Computed values

optB88-vdW run on TaWS3Te in Cm finished: volume of the unit cell (Z = 2) = 254.3 Å³, volume per atom = 21.19 Å³
DFT (PBEsol) run on Al₂InN₄Sc in Cm finished: volume of the unit cell = 200.8 Å³, number of formula units Z = 2
DFT (r2SCAN) run on Mo in Im3̄m finished: unit-cell volume (2 atoms) = 31.25 Å³
DFT (PBE) run on BaCaO₆Sn₂ in Fm3̄m finished: unit-cell volume = 563.6 Å³, number of formula units Z = 4
r2SCAN+U run on delafossite AgCrO₂ in R3̄m finished: volume of the conventional unit cell (hexagonal axes, Z = 3) = 143.5 Å³
DFT (PBEsol) run on CdNa₂S₄Sn in I4̄ finished: conventional cell volume (16 atoms) = 421.0 Å³, volume per atom = 26.31 Å³
DFT (r2SCAN) run on MnS₂Zn in P3m1 finished: volume of the unit cell (Z = 1) = 82.08 Å³
DFT (PBEsol) run on Zr2CuP2 in P63/mmc finished: cell volume (Z = 2) = 160.3 Å³
DFT (r2SCAN) run on NaYbF3 in Pm-3m finished: volume of the conventional unit cell (Z = 1) = 79.16 Å³
DFT (r2SCAN) run on AsMgRh₂ in Fm3̄m finished: cell volume V = 229.4 Å³, number of atoms in the cell = 16
r2SCAN+U run on FeLiO₂ in Pna2₁ finished: conventional cell volume = 176.6 Å³, number of atoms in the cell = 16
DFT (r2SCAN) run on Ga5AlP4Sb2 in P3m1 finished: unit-cell volume = 275.9 Å³, number of formula units Z = 1, volume per atom = 22.99 Å³
r2SCAN+rVV10 run on GeLi₅N₃ in Pmmn finished: cell volume = 161.5 Å³, number of formula units Z = 2
PET-OMAD-S (machine-learned potential) run on CrTi₂ in Cmcm finished: unit cell volume = 174.4 Å³, number of atoms in the cell = 12
r2SCAN+rVV10 run on Al₂B₂O₇Sn in R3̄ finished: conventional cell volume (hexagonal axes) = 495.7 Å³, number of formula units Z = 3
DFT-LDA run on As₂GaIn in Cmmm finished: cell volume = 417.6 Å³, number of formula units Z = 4, volume per atom = 26.10 Å³